## Ca0.5Pb0.5ZrO3/SrZrO3 on Ca0.5Pb0.5ZrO3(001)
a dielectric-dependent hybrid with spin–orbit coupling results
remark: this method failed a lab check: barrier for electrons
conduction band offset (SrZrO3 relative to Ca0.5Pb0.5ZrO3): 0.074 eV

## Si0.90625Sn0.09375/Si0.59375Ge0.375Sn0.03125 on Ge(001)
HSE06 with spin–orbit coupling results
conduction band offset (Si0.59375Ge0.375Sn0.03125 relative to Si0.90625Sn0.09375): 0.190 eV
calculated E_g(Si0.59375Ge0.375Sn0.03125): 0.652 eV

## InxGa1−xAs (x = 0.875)/AlAs1−xSbx (x = 0.6875) on a (110) InP substrate
HSE06 with spin–orbit coupling results
conduction band offset (AlAs0.3125Sb0.6875 relative to In0.875Ga0.125As): 0.842 eV
valence band offset (In0.875Ga0.125As relative to AlAs0.3125Sb0.6875): -0.072 eV
calculated E_g(In0.875Ga0.125As): 0.410 eV
calculated E_g(AlAs0.3125Sb0.6875): 1.180 eV

## Ge/GaAs0.25P0.5Sb0.25 on a (110) In0.1875Al0.8125P substrate
HSE06 with spin–orbit coupling results
remark: this method failed a lab check: barrier for electrons
conduction band offset (GaAs0.25P0.5Sb0.25 relative to Ge): 0.219 eV

## PbTiO3/SrSn0.5Ti0.5O3 on SrTiO3(001)
a dielectric-dependent hybrid with spin–orbit coupling results
remark: this method failed a lab check: barrier for electrons
conduction band offset (SrSn0.5Ti0.5O3 relative to PbTiO3): 1.378 eV

## BaxCa1−xSnO3 (x = 0.5)/LaScO3 on a (001) Ba0.5Ca0.5SnO3 substrate
a dielectric-dependent hybrid with spin–orbit coupling results
remark: this method failed a lab check: barrier for electrons
conduction band offset (LaScO3 relative to Ba0.5Ca0.5SnO3): 2.864 eV

## LaLuO3/Ba0.5Sr0.5Zr0.75Sn0.25O3 on a (001) Ba0.5Sr0.5Zr0.75Sn0.25O3 substrate
a dielectric-dependent hybrid with spin–orbit coupling results
remark: this method failed a lab check: barrier for electrons
conduction band offset (Ba0.5Sr0.5Zr0.75Sn0.25O3 relative to LaLuO3): -1.510 eV

## InxGa1−xAs (x = 0.6875)/AlAs1−xSbx (x = 0.4375) on a (001) InP substrate
HSE06 with spin–orbit coupling results
conduction band offset (AlAs0.5625Sb0.4375 relative to In0.6875Ga0.3125As): 0.948 eV
valence band offset (In0.6875Ga0.3125As relative to AlAs0.5625Sb0.4375): 0.127 eV
calculated E_g(In0.6875Ga0.3125As): 0.477 eV
calculated E_g(AlAs0.5625Sb0.4375): 1.553 eV